Compound & Symmetry & Functional & Result \\
\hline
C26H37ClO6SSi & P1 & r2SCAN+rVV10 & unit cell volume 655.9 Å³; number of atoms in the cell 72; volume per atom 9.110 Å³ \\
Mg4 S1 Se1 Te2 & Pmm2 & LDA & unit-cell volume 226.4 Å³; number of formula units Z 1 \\
CdSe (cadmium(II) selenide) & P6$_{3}$mc & r2SCAN+rVV10 & unit cell volume (Z = 8) 454.1 Å³ \\
CsGaSeTe & Pmm2 & SevenNet-l3i5 (machine-learned potential) & volume of the unit cell 162.7 Å³; number of atoms in the cell 4 \\
KSn(SO4)F & P-1 & r2SCAN+rVV10 & volume of the unit cell 253.3 Å³; number of atoms in the cell 16; volume per atom 15.83 Å³ \\
Cu$_{2}$FeBr$_{4}$ (copper iron bromide) & I$\bar{4}$2m & HSE03 & unit-cell volume 382.3 Å³; number of atoms in the cell 14 \\
Li2In2AlGe2As & Imm2 & r2SCANh & volume of the conventional unit cell (Z = 2) 343.2 Å³ \\
Ca3S2Se & P-3m1 & r2SCAN & unit cell volume (Z = 1) 145.1 Å³; volume per atom 24.18 Å³ \\
Ta$_{6}$W$_{5}$Co intermetallic & Immm & r2SCAN+rVV10 & unit cell volume (Z = 2) 390.4 Å³; volume per atom 16.27 Å³ \\
elemental silicon-III & - & PBEsol & conventional cell volume 288.3 Å³; number of atoms in the cell 16 \\
α-gallium(III) phosphate & - & PBEsol & unit cell volume (18 atoms) 233.2 Å³ \\
rhombohedral germanium(II) selenide & - & PBE & unit cell volume (hexagonal axes) 142.9 Å³; number of formula units Z 3 \\